Calculated properties

Compound & Space group & Theory & Result \\
\hline
Zn3Pt2Ce & P6/mmm & PBEsol & unit cell volume (6 atoms) 102.7 Å³ \\
ZrHfSi & Ima2 & optB88-vdW & unit cell volume 230.2 Å³; number of atoms in the cell 12 \\
InGaO3 & C2/m & vdW-DF-cx & unit cell volume (Z = 4) 236.9 Å³ \\
Co2Si & P-62m & HSE06 & cell volume 101.1 Å³; number of atoms in the cell 9 \\
Pb4SSe2Te & P4/mmm & GFN1-xTB (tight binding) & volume of the unit cell 211.2 Å³; number of formula units Z 1 \\
VTe2 & P63mc & rVV10 & cell volume 161.1 Å³; number of atoms in the cell 6 \\
GaCuPCl & R3m & PBE & unit cell volume (hexagonal axes, 12 atoms) 252.0 Å³ \\
CoCaO2 & P4/mmm & PBE & unit cell volume (4 atoms) 46.90 Å³; volume per atom 11.73 Å³ \\
MoSi2 & Cmcm & PBEsol & unit cell volume (12 atoms) 161.8 Å³ \\
Ti2CoTe5 & Cmcm & r2SCAN+rVV10 & volume of the conventional unit cell (Z = 4) 869.1 Å³; volume per atom 27.16 Å³ \\
CsFeMo2O8 & P-3m1 & r2SCAN & cell volume (12 atoms) 226.5 Å³ \\
PtPdV6Si4 & Pm & PET-OMat-S (machine-learned potential) & unit cell volume 163.5 Å³; number of formula units Z 1 \\
PtMg3 & Pm-3m & r2SCAN & cell volume V (Z = 1) 70.56 Å³ \\
Ni2CuBiO6 & Cmmm & r2SCAN+U+rVV10 & volume of the conventional unit cell 216.6 Å³; number of atoms in the cell 20 \\
half-Heusler CoHfSb & F-43m & PBE & unit-cell volume (Z = 4) 223.8 Å³ \\
AuMgSb & F-43m & r2SCAN & unit cell volume 271.8 Å³; number of atoms in the cell 12 \\
beta-ZnNi & Pm-3m & LAK & unit cell volume 24.56 Å³; number of atoms in the cell 2 \\
BiAu2InSb2 & R3m & PBE & unit-cell volume (hexagonal axes, Z = 3) 491.0 Å³ \\
AlInZnO4 & Imma & PBE & cell volume 322.2 Å³; number of formula units Z 4 \\
AlCo5Fe2 & I4/mmm & r2SCAN & unit cell volume 182.2 Å³; number of formula units Z 2; volume per atom 11.39 Å³ \\
GaAlSb2 & Pmc21 & PET-MAD-S 1.6+D3(BJ) (machine-learned potential) & volume of the conventional unit cell 230.1 Å³; number of atoms in the cell 8; volume per atom 28.76 Å³ \\
Al2SrO4 & P2_1/m & SevenNet-0 (machine-learned potential) & volume of the unit cell 160.3 Å³; number of formula units Z 2 \\
ordered HgS0.8Se0.2 & I4/mmm & LDA & unit cell volume (20 atoms) 405.0 Å³ \\
PdMnFe6B4 & Amm2 & r2SCAN & volume of the conventional unit cell (Z = 2) 231.3 Å³ \\